Cd2HgS2Se (I-4m2) was studied in Stillinger-Weber (force field), where its conventional cell volume equals 310.2 Å³ and its number of atoms in the cell equals 12.
Within GGA-PBEsol, HgTe (F-43m) is found to have a conventional cell volume (8 atoms) of 276.8 Å³ and a volume per atom of 34.60 Å³.
Within r2SCAN+rVV10, KAsH2 (P21, #4) is found to have a conventional cell volume of 163.5 Å³ and a number of formula units Z of 2.
Mg2FeTi3N6 (C2/m) was studied in r²SCAN, where its conventional cell volume (24 atoms) equals 231.6 Å³.
Within r²SCAN, SrIr2O6 (Pnma, #62) is found to have a conventional cell volume (36 atoms) of 447.1 Å³.
Within r²SCAN, Au2As2P (C2/m, #12) is found to have a conventional cell volume of 433.8 Å³, a number of formula units Z of 4 and a volume per atom of 21.69 Å³.
Within HSE12s, Li4Au3Sb (I4/mmm) is found to have a conventional cell volume (Z = 2) of 257.8 Å³.
Within r²SCAN, CdZn4SeTe4 (Imm2, #44) is found to have a conventional cell volume of 571.2 Å³, a number of atoms in the cell of 20 and a volume per atom of 28.56 Å³.
Ba7Pd2In2 (Cmmm, #65) was studied in r²SCAN, where its conventional cell volume (22 atoms) equals 932.1 Å³.
Within r²SCAN, CrN (P-62m) is found to have a conventional cell volume (6 atoms) of 53.67 Å³ and a volume per atom of 8.945 Å³.
CaAgCuSi2 (I-4m2, #119) was studied in GGA-PBEsol, where its conventional cell volume (Z = 2) equals 171.7 Å³.
Within r2SCAN+rVV10, Ir3RuO8 (Immm, #71) is found to have a conventional cell volume (24 atoms) of 251.5 Å³.
Mo3WPt6Au6 (I4mm, #107) was studied in EAM (force field), where its conventional cell volume equals 529.0 Å³, its number of formula units Z equals 2 and its volume per atom equals 16.53 Å³.
CsBa2Br3Cl2 (P21/c, #14) was studied in r2SCAN+rVV10, where its conventional cell volume equals 1109 Å³, its number of formula units Z equals 4 and its volume per atom equals 34.67 Å³.
Within r²SCAN, Pd8Ga2Al (C2/m, #12) is found to have a conventional cell volume of 324.1 Å³, a number of formula units Z of 2 and a volume per atom of 14.73 Å³.
Within r²SCAN, CuIrO2 (P63/mmc, #194) is found to have a conventional cell volume of 97.76 Å³ and a number of formula units Z of 2.
Within r²SCAN, MgIrZn (Imma, #74) is found to have a conventional cell volume (Z = 4) of 187.9 Å³.
Within r²SCAN, Ga3B2SbN3As3 (P31m) is found to have a conventional cell volume of 179.0 Å³ and a number of atoms in the cell of 12.
rock-salt CsCl (Fm-3m) was studied in PBEsol+SOC, where its conventional cell volume (8 atoms) equals 326.5 Å³.
Ga5As4P (Imm2, #44) was studied in MS-B86bl, where its conventional cell volume equals 454.4 Å³ and its number of formula units Z equals 2.
Within r2SCAN+U, CoRuCl6 (C2, #5) is found to have a conventional cell volume (16 atoms) of 394.7 Å³.
Within r2SCANh, CaGeO3 perovskite (Pnma, #62) is found to have a conventional cell volume of 205.0 Å³ and a number of atoms in the cell of 20.
TiNbAlC (P-3m1) was studied in GGA-PBEsol, where its conventional cell volume (8 atoms) equals 112.0 Å³ and its volume per atom equals 14.00 Å³.
Within revTPSS, MgGa2Te4 (Aem2, #39) is found to have a conventional cell volume of 900.8 Å³ and a number of formula units Z of 4.
NdNi2Si2 (I4/mmm, #139) was studied in r²SCAN, where its conventional cell volume equals 156.1 Å³ and its number of formula units Z equals 2.
Au3Sn2Sb2 (C2/m) was studied in GGA-PBEsol, where its conventional cell volume equals 333.6 Å³ and its number of formula units Z equals 2.
Within DFT-LDA, Al3Co (Pm-3m, #221) is found to have a conventional cell volume (4 atoms) of 51.97 Å³ and a volume per atom of 12.99 Å³.
Within r²SCAN, CaIn2HfO6 (R3, #146) is found to have a conventional cell volume (hexagonal axes, Z = 3) of 393.0 Å³ and a volume per atom of 13.10 Å³.
MoTa3Co7Cu (P3m1) was studied in PET-OMat-S (machine-learned potential), where its conventional cell volume (Z = 1) equals 151.4 Å³.
Within GGA-PBEsol, HfCo4Pt (F-43m) is found to have a conventional cell volume (24 atoms) of 300.5 Å³.
Within PET-OMat-S (machine-learned potential), Ni8GaGe2 (Immm, #71) is found to have a conventional cell volume (22 atoms) of 262.1 Å³ and a volume per atom of 11.91 Å³.
CuZnBi (F-43m, #216) was studied in r²SCAN, where its conventional cell volume (12 atoms) equals 241.7 Å³.